Computed values

r2SCAN meta-GGA run on CaSnF₆ (R-3, rhombohedral) finished: nearest neighbours (Sn–F) = 1.97 Å, nearest neighbours (Ca–F) = 2.25 Å
r2SCAN meta-GGA run on C (Fd-3m, cubic), silicon substitutional neighboring an aluminum substitutional (Si_C–Al_C) finished: metastable transition level above valence band (-1/-2) = 4.39 eV, metastable transition level above valence band (-2/-3) = 4.71 eV
r2SCAN meta-GGA run on MgPd₈ (I4/mmm, tetragonal) finished: mean Bader charge (Mg) = 1.62 e, mean Bader charge (Pd) = -0.20 e
r2SCAN+rVV10 run on CeAm₂P₃ (Immm, orthorhombic) finished: sizes of spin moments (with spin-orbit coupling, Ce) = 0.41 μB, sizes of spin moments (with spin-orbit coupling, Am) = 5.79 μB, sizes of spin moments (with spin-orbit coupling, P) = 0.14 μB, net spin moment (with spin-orbit coupling) = 12.61 μB per formula unit
r2SCAN meta-GGA run on Ba12Au6Sn (Im-3) (remark: metallic, and in good metals electrons carry most of the heat) finished: bulk over shear modulus = 2.17, longitudinal sound speed = 2.16 km/s, transverse sound speed = 1.15 km/s, mean sound speed = 1.29 km/s, Debye temperature = 111 K, minimum lattice thermal conductivity = 0.21 W/(m K)
r2SCAN meta-GGA run on TiIr2Be (Fm-3m) finished: mean Bader charge (Ti) = 1.61 e, mean Bader charge (Ir) = -1.60 e, mean Bader charge (Be) = 1.59 e
r2SCAN meta-GGA run on Y₄RuRh (I4₁/amd, tetragonal) finished: mean Bader charge (Y) = 1.37 e, mean Bader charge (Ru) = -2.81 e, mean Bader charge (Rh) = -2.67 e
r2SCAN+rVV10 shifted to the HSE06 gap run on C₃₀H₂₄Cl₆N₄O₈Zn₂ (P-1, triclinic) finished: refractive index at long wavelengths = 1.79, electronic permittivity = 3.20, refractive index at 589 nm = 1.85, birefringence at long wavelengths = 0.326, birefringence at 589 nm = 0.376, Abbe number = 15